Simulation summary

Al₄NiCeGe₂ (R3̄m)
functional: r2SCAN
volume of the unit cell (hexagonal axes): 459.8 Å³
number of atoms in the cell: 24

Ga₂AuAgSe₄ (I4̄)
functional: HISS
conventional cell volume: 391.1 Å³
number of formula units Z: 2

Ca2Ni4AlSi3 (P-4m2)
functional: r2SCAN
volume of the conventional unit cell (10 atoms): 152.7 Å³
volume per atom: 15.27 Å³

CdMgS₂ (P3m1)
functional: LDA
unit-cell volume (4 atoms): 91.46 Å³

In₂PAs (P3m1)
functional: GFN1-xTB (tight binding)
volume of the unit cell: 109.0 Å³
number of formula units Z: 1

rock-salt cadmium monosulfide
functional: AM05
volume of the unit cell (Z = 4): 158.8 Å³
volume per atom: 19.85 Å³

Ta3WTi2C6 (P-3m1)
functional: PBEsol
cell volume V (12 atoms): 125.9 Å³
volume per atom: 10.49 Å³

BaSrTiS4 (P21/m)
functional: MACE-MPA-0 (machine-learned potential)
unit cell volume (14 atoms): 395.2 Å³

Ga₃Ni₄Ti (I4/mmm)
functional: PBEsol
unit cell volume: 193.3 Å³
number of formula units Z: 2
volume per atom: 12.08 Å³

TlCsO (C2/m)
functional: r²SCAN+rVV10
unit-cell volume (12 atoms): 329.0 Å³

ramsdellite-type titanium(IV) oxide
functional: PBEsol
volume of the unit cell (Z = 4): 135.4 Å³

potassium nitrite (KNO₂) (Cm)
functional: revPBE+D3(BJ)
volume of the conventional unit cell (8 atoms): 156.2 Å³

NiIrZn (C2/m)
functional: r2SCAN
volume of the conventional unit cell (12 atoms): 151.8 Å³

Cd₃Mg₂Te₅ (R3m)
functional: PBEsol
unit cell volume (hexagonal axes): 1017 Å³
number of atoms in the cell: 30
volume per atom: 33.89 Å³

Zr₂SnS₃Se₃ (P3m1)
functional: LDA
unit cell volume: 202.4 Å³
number of atoms in the cell: 9

PrCu3C2 (P6/mmm)
functional: PET-OMat-S (machine-learned potential)
cell volume (Z = 1): 73.06 Å³
volume per atom: 12.18 Å³